First-principles data

PBEsol+U run on tetragonal FeKO4RbTl in I-4, #82 (remark: not the ground state) finished: unit cell volume = 288.2 Å³, number of formula units Z = 2, volume per atom = 18.01 Å³
PET-OMAD-S (machine-learned potential) run on HfSTe in R3m finished: unit cell volume (hexagonal axes, Z = 3) = 230.8 Å³, volume per atom = 25.64 Å³
r²SCAN+rVV10 run on monoclinic BiMoO4 in P21/c, #14 finished: unit cell volume (48 atoms) = 623.5 Å³
PET-MAD-S 1.6 (machine-learned potential) run on tetragonal HfO8Ti3 in P-4m2, #115 finished: unit cell volume (12 atoms) = 122.6 Å³